Calculated properties

crystal	space group	theory	result
copper indium sulfide	Pna2_1	r2SCAN	elastic constant (C44) 23.6 GPa; elastic constant (C55) 21.6 GPa; elastic constant (C66) 26.8 GPa
strontium tetrafluoroborate	C2/m	r2SCAN	elastic constant (C44) 8.6 GPa; elastic constant (C55) 27.0 GPa; elastic constant (C66) 4.5 GPa; elastic constant (C15) -5.4 GPa; elastic constant (C25) -6.1 GPa; elastic constant (C35) 5.6 GPa
zinc fluoride ZnF6	P-1	r²SCAN+rVV10	elastic constant (C44) 3.9 GPa; elastic constant (C55) 8.9 GPa; elastic constant (C66) 7.3 GPa; elastic constant (C14) 0.3 GPa; elastic constant (C15) 2.3 GPa; elastic constant (C16) 1.2 GPa
intermetallic BaLaIn2Sn2	P-3m1	r2SCAN	elastic constant (C11) 94.3 GPa; elastic constant (C12) 23.3 GPa; elastic constant (C13) 25.9 GPa; elastic constant (C33) 51.5 GPa; elastic constant (C44) 32.3 GPa; elastic constant (C14) -15.2 GPa
Ga2SiTe	I-42d	r²SCAN+rVV10	elastic constant (C11) 92.3 GPa; elastic constant (C12) 43.1 GPa; elastic constant (C13) 42.1 GPa; elastic constant (C33) 96.0 GPa; elastic constant (C44) 44.9 GPa; elastic constant (C66) 44.8 GPa
scandium antimonide Sc5Sb3	Pnma	r2SCAN	elastic constant (C44) 45.3 GPa; elastic constant (C55) 42.7 GPa; elastic constant (C66) 46.8 GPa
calcium yttrium germanide CaYGe2	Amm2	r2SCAN	elastic constant (C44) 43.3 GPa; elastic constant (C55) 37.4 GPa; elastic constant (C66) 68.5 GPa
intermetallic LaY2Rh3	P-3m1	r2SCAN	elastic constant (C11) 136 GPa; elastic constant (C12) 95.2 GPa; elastic constant (C13) 89.0 GPa; elastic constant (C33) 137 GPa; elastic constant (C44) 17.9 GPa; elastic constant (C14) 4.9 GPa
Sr2CuP2O8	C2/m	r2SCAN	elastic constant (C44) 15.1 GPa; elastic constant (C55) 32.5 GPa; elastic constant (C66) 23.7 GPa; elastic constant (C15) 0.1 GPa; elastic constant (C25) 6.5 GPa; elastic constant (C35) -5.7 GPa
intermetallic Mn5Al	C2/m	r2SCAN	elastic constant (C46) 19.2 GPa
intermetallic La3Ni2PdSn3	P-62m	r2SCAN	elastic constant (C11) 130 GPa; elastic constant (C12) 42.7 GPa; elastic constant (C13) 73.0 GPa; elastic constant (C33) 136 GPa; elastic constant (C44) 50.7 GPa
β-mercury tetraborate	-	r2SCAN	elastic constant (C11) 295 GPa; elastic constant (C12) 53.5 GPa; elastic constant (C13) 50.3 GPa; elastic constant (C22) 316 GPa; elastic constant (C23) 53.7 GPa; elastic constant (C33) 374 GPa
CoNi2	C2/c	r2SCAN	elastic constant (C44) 105 GPa; elastic constant (C55) 86.1 GPa; elastic constant (C66) 129 GPa; elastic constant (C15) 44.3 GPa; elastic constant (C25) -46.8 GPa; elastic constant (C35) -17.1 GPa
AuO2F	C222_1	r²SCAN+rVV10	elastic constant (C11) 167 GPa; elastic constant (C12) 29.5 GPa; elastic constant (C13) 41.5 GPa; elastic constant (C22) 39.2 GPa; elastic constant (C23) 36.5 GPa; elastic constant (C33) 47.0 GPa
FeCa2SbO6	P2_1/m	r²SCAN+U	elastic constant (C11) 262 GPa; elastic constant (C12) 107 GPa; elastic constant (C13) 112 GPa; elastic constant (C22) 301 GPa; elastic constant (C23) 109 GPa; elastic constant (C33) 278 GPa
calcium molybdenum oxide CaMo2O7	P2_1	r2SCAN	elastic constant (C44) 5.2 GPa; elastic constant (C55) 10.1 GPa; elastic constant (C66) 12.1 GPa; elastic constant (C15) 8.2 GPa; elastic constant (C25) 5.0 GPa; elastic constant (C35) -3.9 GPa
intermetallic Pd3Zn4	R-3m	r2SCAN	elastic constant (C11) 188 GPa; elastic constant (C12) 114 GPa; elastic constant (C13) 94.4 GPa; elastic constant (C33) 171 GPa; elastic constant (C44) 8.9 GPa; elastic constant (C14) -3.4 GPa
intermetallic NbW3Mo4	Pmmm	r2SCAN	elastic constant (C11) 497 GPa; elastic constant (C12) 167 GPa; elastic constant (C13) 167 GPa; elastic constant (C22) 445 GPa; elastic constant (C23) 223 GPa; elastic constant (C33) 440 GPa
intermetallic YCoNiGa2	I-4m2	r2SCAN	elastic constant (C11) 161 GPa; elastic constant (C12) 68.1 GPa; elastic constant (C13) 92.2 GPa; elastic constant (C33) 164 GPa; elastic constant (C44) 48.6 GPa; elastic constant (C66) 49.9 GPa
monoclinic rubidium tantalate	-	r2SCAN	elastic constant (C11) 147 GPa; elastic constant (C12) 63.8 GPa; elastic constant (C13) 53.4 GPa; elastic constant (C22) 170 GPa; elastic constant (C23) 43.6 GPa; elastic constant (C33) 95.1 GPa
B2 TiOs	Pm-3m	r2SCAN	elastic constant (C11) 504 GPa; elastic constant (C12) 145 GPa; elastic constant (C44) 128 GPa
Mn3Ta2Se8	Pbam	r2SCAN	elastic constant (C11) 27.4 GPa; elastic constant (C12) 12.8 GPa; elastic constant (C13) 6.9 GPa; elastic constant (C22) 44.7 GPa; elastic constant (C23) 10.3 GPa; elastic constant (C33) 125 GPa
Ba3Mo2O18P4	P-1	r²SCAN+U	elastic constant (C11) 96.7 GPa; elastic constant (C12) 23.5 GPa; elastic constant (C13) 28.7 GPa; elastic constant (C22) 89.7 GPa; elastic constant (C23) 42.9 GPa; elastic constant (C33) 79.6 GPa
lanthanum gold antimonide La3Au3Sb4	I-43d	r²SCAN+rVV10	elastic constant (C11) 136 GPa; elastic constant (C12) 54.9 GPa; elastic constant (C44) 44.1 GPa
copper silicide Cu7Si	Fm-3m	r2SCAN	elastic constant (C11) 201 GPa; elastic constant (C12) 151 GPa; elastic constant (C44) 92.2 GPa
intermetallic SrNiGa6	P4/mmm	r2SCAN	elastic constant (C11) 138 GPa; elastic constant (C12) 32.4 GPa; elastic constant (C13) 50.5 GPa; elastic constant (C33) 143 GPa; elastic constant (C44) 36.5 GPa; elastic constant (C66) 36.9 GPa
NASICON-type Hf2Na4Ge3O12	-	r2SCAN	elastic constant (C11) 203 GPa; elastic constant (C12) 82.7 GPa; elastic constant (C13) 60.1 GPa; elastic constant (C33) 118 GPa; elastic constant (C44) 55.4 GPa; elastic constant (C14) -5.9 GPa
intermetallic Cs3KZn2Sn2	Pm	r2SCAN	elastic constant (C11) 21.1 GPa; elastic constant (C12) 6.6 GPa; elastic constant (C13) 11.6 GPa; elastic constant (C22) 19.3 GPa; elastic constant (C23) 12.4 GPa; elastic constant (C33) 18.1 GPa
TmPb2SbO6	C2/c	r2SCAN	elastic constant (C46) 11.0 GPa
intermetallic CeNiSn	Pnma	r2SCAN	elastic constant (C44) 36.8 GPa; elastic constant (C55) 33.9 GPa; elastic constant (C66) 46.7 GPa
intermetallic Ba2RhZn4	I4/mmm	r2SCAN	elastic constant (C11) 96.9 GPa; elastic constant (C12) 19.2 GPa; elastic constant (C13) 14.4 GPa; elastic constant (C33) 63.1 GPa; elastic constant (C44) 5.0 GPa; elastic constant (C66) 14.5 GPa
bismuth nickel zirconium oxide Bi2NiZrO6	P2_1/c	r²SCAN+U	elastic constant (C46) 4.1 GPa